Calculated properties

r²SCAN predicts that Sc$_{3}$S (scandium sulfide) [Cmcm, orthorhombic] has a mean-field estimate of the ordering temperature of 87 K and a spin-wave bandwidth of 139 meV.
r2SCAN+rVV10 predicts that KGdZnSe3 [Cmcm] has a mean-field estimate of the ordering temperature of 8.0 K, a Weiss constant θ of -8.0 K, a spin-wave bandwidth of 0.59 meV and a highest magnon speed of 0.34 km s⁻¹.
r2SCAN+U predicts that BaVF5 [C2/c] has a mean-field estimate of the ordering temperature of 16 K and a Weiss constant θ of -15 K. Measurements on BaVF5 (phase not stated) find a Curie-Weiss temperature of -45 K (magnetic susceptibility).
r²SCAN predicts that the Mo-Co-Ni compound MoCoNi$_{2}$ [I$\bar{4}$m2, tetragonal] has a mean-field estimate of the ordering temperature of 135 K, a Weiss constant θ of -197 K and a spin-wave bandwidth of 151 meV.
r²SCAN gives the Nb-Ni-Pd compound NbNi$_{4}$Pd [F$\bar{4}$3m, cubic] a mean-field estimate of the ordering temperature of 91 K, a Weiss constant θ of 91 K and a spin-wave bandwidth of 315 meV.
r²SCAN predicts that the Mg-Co-Rh-Ga compound MgCoRhGa [F$\bar{4}$3m, cubic] has a mean-field estimate of the ordering temperature of 536 K, a Weiss constant θ of -396 K and a spin-wave bandwidth of 324 meV.
r²SCAN gives the V-Ni-Ga compound V$_{2}$NiGa [P4/mmm, tetragonal] (remark: The state that began with all its spins parallel has lost its moments, and lies 42 meV per spin above this order in r2SCAN, which is far less than parallel spins do in the model. So its spins don't follow the model, and none of these values can be relied on) a mean-field estimate of the ordering temperature of 581 K, a Weiss constant θ of -574 K and a spin-wave bandwidth of 252 meV.
r²SCAN predicts that Sc$_{3}$MoC$_{4}$ (scandium molybdenum carbide) [Immm, orthorhombic] has a mean-field estimate of the ordering temperature of 95 K and a spin-wave bandwidth of 98 meV.
r²SCAN predicts that Sr$_{2}$RhTeO$_{6}$ [C2/m, monoclinic] has a mean-field estimate of the ordering temperature of 50 K, a Weiss constant θ of -50 K, a spin-wave bandwidth of 26 meV and a highest magnon speed of 21 km s⁻¹.
r²SCAN predicts that RbLaCuO$_{3}$ (rubidium lanthanum copper oxide) [C2/m, monoclinic] has a mean-field estimate of the ordering temperature of 447 K, a Weiss constant θ of -337 K, a spin-wave bandwidth of 457 meV and a highest magnon speed of 270 km s⁻¹.
r²SCAN predicts that LiTi$_{3}$Se$_{6}$ (lithium titanium selenide) [P$\bar{3}$m1, trigonal] has a mean-field estimate of the ordering temperature of 200 K and a Weiss constant θ of 200 K.
r2SCAN+U+rVV10 gives Fr2LiMoI6 [Fm-3m] a mean-field estimate of the ordering temperature of 9.7 K, a Weiss constant θ of -29 K and a spin-wave bandwidth of 3.3 meV.